Calculated properties

When Sc3Pd2Al4 (C2/m) is calculated with DFT-r2SCAN, the cell volume per atom is 17.7 A^3/atom.

When tetragonal AgPd2Sc3 (P4/mmm) is calculated with DFT-r2SCAN, the cell volume per atom is 18.5 A^3/atom.

When YCo3O6 (P21/c) is calculated with DFT-r2SCAN, the cell volume per atom is 9.6 A^3/atom.

We ran DFT-PBEsol on monoclinic RhFeSrAs2 (C2) (remark: doubtful: it relaxed to a cell whose proportions differ from the given one's by over 8%) and found that its cell volume per atom is 18.4 A^3/atom.

When cubic ZnFe2W (Fm-3m) is calculated with DFT-r2SCAN, the cell volume per atom is 12.9 A^3/atom.

We ran DFT-r2SCAN on monoclinic Zn3Pt2La2 (C2/m) and found that its cell volume per atom is 20.8 A^3/atom.

We ran DFT-r2SCAN on MnFe2Se4 (C2/m) and found that its cell volume per atom is 21.4 A^3/atom.

When tetragonal SnNiIn (P42/mmc) is calculated with DFT-r2SCAN, the cell volume per atom is 19.8 A^3/atom.

We ran DFT-r2SCAN on ZrInZn2 (P4/mmm) and found that its cell volume per atom is 18.1 A^3/atom.

We ran r2SCAN+rVV10 on tetragonal Al2SrTe4 (I4/m) and found that its cell volume per atom is 34.0 A^3/atom.

When orthorhombic ZnY2Si2 (Immm) is calculated with vdW-DF3-opt1, the cell volume per atom is 19.8 A^3/atom.

When orthorhombic Al4GaNAs4 (Imm2) (6 GPa) is calculated with GFN1-xTB (tight binding), the cell volume per atom is 18.2 A^3/atom.

We ran DFT-r2SCAN on orthorhombic Sn4Ir2Ba (Pnma) and found that its cell volume per atom is 22.7 A^3/atom.

We ran r2SCAN+rVV10 on K3Nd2YSe6 (C2/m) and found that its cell volume per atom is 29.8 A^3/atom.

We ran DFT-r2SCAN on cubic TiPdBa2O6 (Fm-3m) and found that its cell volume per atom is 12.8 A^3/atom.

When tetragonal PdNbZr2 (P4/mmm) is calculated with MACE-MPA-0 (machine-learned potential), the cell volume per atom is 19.5 A^3/atom.